First-principles data

- strontium calcium copper silicide SrCa2Cu2Si2 [R-3m]: DFT (r2SCAN) formation energy relative to the convex hull 45 meV/atom, cohesive energy 3.68 eV/atom, DOS at the Fermi level 0.32 per eV per atom, Sommerfeld parameter γ from the bare DOS at EF 5.25 mJ/(mol K²), mass density 3.59 g/cm^3